According to DFT (PBEsol), ReMgN$_2$ (P6$_3$/mmc, #194) has a unit cell volume of 77.75 Å³ and a number of atoms in the cell of 8.
According to MACE-MPA-0 (machine-learned potential), NiPt$_5$Co$_4$ (P4/mmm, #123) has a cell volume V (Z = 1) of 135.1 Å³ and a volume per atom of 13.51 Å³.
At the DFT (PBEsol) level, Al$_{12}$Mo (Im$\bar{3}$, #204) shows a volume of the conventional unit cell of 427.7 Å³ and a number of atoms in the cell of 26.
According to DFT (PBE), cobalt aluminate spinel has a cell volume V of 544.5 Å³ and a number of formula units Z of 8.
At the MACE-MPA-0 (machine-learned potential) level, Ga2B4As3Bi3 (P3m1) shows a volume of the conventional unit cell of 243.5 Å³, a number of formula units Z of 1 and a volume per atom of 20.29 Å³.
At the r2SCAN+D3(BJ) level, RuCaSrH$_6$ (F$\bar{4}$3m, #216) shows a unit cell volume of 397.2 Å³ and a number of atoms in the cell of 36.
According to PBEsol+D3(BJ), fluorite-type magnesium fluoride has a unit-cell volume of 119.3 Å³ and a number of formula units Z of 4.
According to r2SCAN meta-GGA, Ga$_4$MgBa (P6/mmm, #191) has a unit cell volume (6 atoms) of 137.0 Å³.
At the r2SCAN+rVV10 level, Cs2Cu2SnSe2S2 (C2/c) shows a volume of the conventional unit cell (Z = 4) of 1075 Å³ and a volume per atom of 29.86 Å³.
According to r2SCAN meta-GGA, InBiSeS$_2$ (P2$_1$/m, #11) has a unit-cell volume of 269.8 Å³ and a number of atoms in the cell of 10.
According to r2SCAN meta-GGA, AuAcTeO$_6$ (P312, #149) has a cell volume of 136.9 Å³, a number of atoms in the cell of 9 and a volume per atom of 15.22 Å³.
According to r2SCAN+rVV10, half-Heusler TiPtGe (F-43m) has a unit cell volume (12 atoms) of 208.6 Å³.
At the DFT (PBEsol) level, Na$_2$CO$_3$ (sodium carbonate) (C2/m, #12) shows a cell volume of 274.9 Å³, a number of atoms in the cell of 24 and a volume per atom of 11.46 Å³.
At the vdW-DF-C09 level, PdPtGe (Pm) shows a volume of the unit cell of 137.4 Å³ and a number of formula units Z of 3.
At the WC level, Zn$_2$AgSc (Fm$\bar{3}$m, #225) shows a unit-cell volume of 256.6 Å³ and a number of formula units Z of 4.
According to DFT (PBEsol), SrTe (P63/mmc) has a conventional cell volume (4 atoms) of 146.3 Å³.
According to r2SCAN meta-GGA, Ca2Ag2Al (Immm) has a unit cell volume of 239.3 Å³ and a number of formula units Z of 2.
At the rVV10 level, SnNb$_2$Se$_6$ (P$\bar{3}$m1, #164) shows a volume of the conventional unit cell (Z = 1) of 217.7 Å³ and a volume per atom of 24.19 Å³.
At the r2SCAN meta-GGA level, VCo$_2$Si$_3$ (P$\bar{4}$m2, #115) shows a unit-cell volume (Z = 1) of 77.24 Å³.
At the r2SCAN+rVV10 level, CsFeC$_3$N$_3$ (Fm$\bar{3}$m, #225) shows a unit cell volume (64 atoms) of 1089 Å³.
At the optB88-vdW level, Heusler InPd$_2$Sc (Fm$\bar{3}$m, #225) shows a cell volume (16 atoms) of 285.6 Å³.
According to HSE06 hybrid DFT, RbLi2AsCl6 (R-3) has a unit-cell volume (hexagonal axes) of 834.3 Å³, a number of formula units Z of 3 and a volume per atom of 27.81 Å³.
According to rev-vdW-DF2, Al$_4$GaP$_2$As$_3$ (I$\bar{4}$m2, #119) has a unit cell volume of 443.7 Å³ and a number of formula units Z of 2.
At the r2SCAN meta-GGA level, AlNbZrC (P$\bar{3}$m1, #164) shows a unit cell volume (Z = 2) of 127.5 Å³.